Hf2Mn3Ir (space group R-3m) by DFT-r2SCAN -> energy gain of the most stable spin configuration, collinear or otherwise, over ferromagnetic alignment 78 meV per magnetic atom